Crystal & Symmetry & System & observed & Functional & Remark & Result \\
\hline
Ag2HgSiSe2S2 & Fmm2 & - & - & r2SCAN shifted to the HSE06 gap & - & refractive index n$_{a}$ at 589 nm 2.86; index of refraction for b-polarized light (589 nm) 3.13; c-axis refractive index at 589 nm 2.89 \\
Mo/CdS (0001) Schottky contact & - & - & - & r2SCAN with HSE06 band edges & this method failed a lab check: a barrier's change between two contacts on one III–V crystal; this method failed a lab check: a barrier's change between two nitrides or other such compounds on Si or Ge & Φ$_{Bn}$ -0.06 eV; Φ$_{Bp}$ 2.22 eV \\
monoclinic V$_{3}$O$_{5}$F$_{3}$ & Cc & - & - & hybrid DFT (HSE06) & - & magnitude of the largest V magnetic moment within atomic spheres 0.75 μ_B; magnitude of the largest O magnetic moment within atomic spheres 0.11 μ_B \\
Li2EuGeSe4 & I-42m & - & - & DFT (r2SCAN) & - & V$_{zz}$(Li) 0.178 ×10²¹ V/m²; lithium electric field gradient (EFG) asymmetry parameter 0.00; Li quadrupolar coupling magnitude 0.172 MHz; highest-frequency Li NQR line 0.086 MHz; V$_{zz}$(Eu) -1.93 ×10²¹ V/m²; europium electric field gradient (EFG) asymmetry parameter 0.00 \\
orthorhombic CaBiGaB$_{2}$O$_{7}$ & Cmm2 & - & - & r2SCAN shifted to the HSE06 gap + SOC & - & refractive index n$_{a}$ at 589 nm 2.08; index of refraction for b-polarized light (589 nm) 2.00; c-axis refractive index at 589 nm 2.05 \\
triclinic Sr$_{4}$Y$_{3}$F$_{17}$ & P1 & - & - & r2SCAN shifted to the HSE06 gap & - & n$_{∞}$ 1.52; ion-clamped dielectric constant 2.32; refractive index at 589 nm 1.53; long-wavelength birefringence 0.002; refractive-index anisotropy at 589 nm 0.002; constringence 110 \\
trigonal ordered Mg$_{0.125}$Hg$_{0.25}$Zn$_{0.625}$S & P3m1 & antimony dopant on a zinc site (SbZn) (site 4 of 5), 1/15 substitution & - & r2SCAN+rVV10 & - & net spin magnetic moment per cell 1 μ_B; maximum atom-resolved spin moment 0.315 μ_B \\
cubic HgIr$_{2}$S$_{4}$ & Fd$\bar{3}$m & at T = 300 K & - & DFT (r2SCAN) & - & lattice thermal conductivity κ$_{L}$ 7.0 W/(m K); lattice thermal conductivity without isotope scattering 7.0 W/(m K); lattice thermal conductivity at a grain size of 100 nm 3.9 W/(m K); thermal diffusivity due to phonons 3.7 mm²/s; C$_{V}$ per unit volume 1.90 MJ/(m³ K); heat-capacity-weighted anharmonic linewidth-to-frequency ratio in percent 1.2 \\
tetragonal Cu$_{4}$MnS$_{5}$ & I$\bar{4}$ & - & - & DFT (r2SCAN) & - & shear modulus μ 17.6 GPa; tensile modulus 49.1 GPa; transverse contraction ratio 0.40; density 4.40 g/cm^3; modulus of hydrostatic compression 80.1 GPa; universal elastic anisotropy (A$_{U}$) 1.3 \\
monoclinic Cu$_{2}$AgZn$_{8}$ & C2/m & - & - & DFT (r2SCAN) & - & number of electrons in occupied 3d states per Cu atom 9.8; centroid of the occupied Cu 3d PDOS (E$_{F}$ = 0) -3.63 eV; number of electrons in occupied 4d states per Ag atom 9.8; centroid of the occupied Ag 4d PDOS (E$_{F}$ = 0) -5.90 eV; number of electrons in occupied 3d states per Zn atom 10; centroid of the occupied Zn 3d PDOS (E$_{F}$ = 0) -8.07 eV \\
tetragonal ZnS & I4/m & - & ZnS (cubic, F-43m): refractive index = 2.35 (at 633 nm, bulk); ZnS (phase not stated): electronic permittivity = 5.07 (square of refractive index, labelled sodium D line); ZnS (wurtzite, P63mc): size of the birefringence = 0.02 & DFT-PBEsol & - & softest optical mode frequency at q = 0 (negative if unstable) 56.55 cm-1; direction-averaged optical dielectric constant 5.171; static refractive index n(0) averaged over directions 2.274; birefringence (n$_{e}$ − n$_{o}$) 0.038 \\
orthorhombic LaTiNbO$_{6}$ & Pna2$_{1}$ & - & - & DFT (r2SCAN) & - & number of electrons in occupied 4d states per Nb atom 2.5; barycentre of the filled part of the Nb 4d band referenced to the valence band edge E$_{v}$ -3.37 eV; number of electrons in occupied 2p states per O atom 4.8; barycentre of the filled part of the O 2p band referenced to the valence band edge E$_{v}$ -1.94 eV \\
monoclinic YVCu$_{2}$Te$_{4}$ & P2/m & - & - & PET-OMat-S (machine-learned potential) & - & average volume per atom 26.9 Å³ per atom \\
tetragonal Ta$_{4}$CoAl & P4/mcc & - & - & DFT (r2SCAN) & - & ⟨ε$_{2}$^inter⟩ (800–2500 nm) 39 \\
tetragonal Ca$_{2}$IrCu & P4/mmm & - & - & DFT (r2SCAN) & - & average volume per atom 20.7 Å³ per atom \\
dehydroxylated pyrophyllite (Al$_{2}$Si$_{4}$O$_{11}$) & P$\bar{1}$ & nitrogen dopant on an oxygen site (NO), Wyckoff position 2i (0.4, 0.18, 0.63) & - & r2SCAN+rVV10 with HSE06 band edges & - & no. of unpaired e⁻ (charge 0) 1; no. of unpaired e⁻ (charge -1) 0.00 \\